Simulation summary

* TaNbO5 (space group I4mm): PET-OMat-S+D3(BJ) (machine-learned potential) unit cell volume (Z = 2) 270.6 Å³
* Ba2BiIrO6 (space group No. 148): r²SCAN unit cell volume (hexagonal axes, 30 atoms) 458.4 Å³
* V3Co2Ir (space group No. 12): MACE-MPA-0 (machine-learned potential) unit cell volume (Z = 2) 149.8 Å³
* KTlLi3I5 (space group No. 8): MACE-MPA-0 (machine-learned potential) unit cell volume 720.4 Å³, number of atoms in the cell 20, volume per atom 36.02 Å³
* CaSiAs2 (space group I-42d): HSE06+D3 unit cell volume 361.1 Å³, number of formula units Z 4
* ScPb2VO6 (space group P4/mmm): r²SCAN unit cell volume 126.5 Å³, number of atoms in the cell 10
* low-temperature orthorhombic lanthanum cuprate: r²SCAN unit cell volume 381.2 Å³, number of atoms in the cell 28, volume per atom 13.62 Å³
* Ag2HgGeTe2S2 (space group No. 42): r2SCAN+rVV10 unit cell volume 866.9 Å³, number of atoms in the cell 32
* YCu2 (space group No. 74): vdW-DF2 unit cell volume 238.0 Å³, number of atoms in the cell 12
* AgAlZrS4 (space group No. 74): r²SCAN unit cell volume (28 atoms) 578.8 Å³
* Zr2Zn2Sn (space group No. 65): r²SCAN unit cell volume 188.3 Å³, number of atoms in the cell 10
* NiSn3Pb (space group No. 20): r²SCAN unit cell volume 493.0 Å³, number of atoms in the cell 20
* Co2Ag3Ru (space group No. 10): PET-OMat-S (machine-learned potential) unit cell volume (6 atoms) 90.53 Å³, volume per atom 15.09 Å³
* Mg2AsBr (space group No. 122): HSE06 unit cell volume 459.5 Å³, number of atoms in the cell 16
* BaIn2 (space group P63/mmc): r²SCAN unit cell volume (6 atoms) 199.1 Å³
* MoCu (space group No. 221): PET-OMAD-S (machine-learned potential) unit cell volume (Z = 1) 26.86 Å³
* SnPt2STe4Se (space group No. 8): rVV10 unit cell volume 478.0 Å³, number of atoms in the cell 18
* FePt5 (space group No. 189): r²SCAN unit cell volume (6 atoms) 89.88 Å³
* CsRbMgI4 (space group Cmmm): GGA-PBEsol unit cell volume (Z = 4) 1221 Å³
* CdI2-type GeI2 (space group P-3m1): BLYP (remark: it relaxed far from the starting structure) unit cell volume (3 atoms) 219.3 Å³
* V5Al (space group No. 65): HSE06 unit cell volume (12 atoms) 161.0 Å³, volume per atom 13.42 Å³
* Fe13Ir3 (space group No. 123): r2SCAN+rVV10 unit cell volume 197.3 Å³, number of atoms in the cell 16, volume per atom 12.33 Å³
* Al2Ti5N3 (space group No. 166): r²SCAN unit cell volume (hexagonal axes, Z = 3) 370.2 Å³
* rhenium sulfide selenide (space group No. 2): r2SCAN+rVV10 unit cell volume (12 atoms) 236.6 Å³, volume per atom 19.72 Å³